When the 121Sb Mössbauer spectrum of Ra2Sr2Sb2O [I4/mmm] is calculated with r²SCAN+rVV10, the Sb Mössbauer isomer shift with respect to InSb is 1.45 mm/s, the Sb Mössbauer quadrupole coupling constant e²qQ is -0.14 mm/s, the principal component of the electric field gradient at the antimony site is 0.31 ×10²¹ V/m² and the Sb-site field-gradient asymmetry parameter is 0.00.
We ran r2SCAN on the 121Sb Mössbauer effect in orthorhombic Ac₂FeSbO₇ [Imma, No. 74] and found that its Sb Mössbauer isomer shift with respect to InSb is 7.32 mm/s, its Sb Mössbauer quadrupole coupling constant e²qQ is -5.62 mm/s, its principal component of the electric field gradient at the antimony site is 12.8 ×10²¹ V/m² and its Sb-site field-gradient asymmetry parameter is 0.18.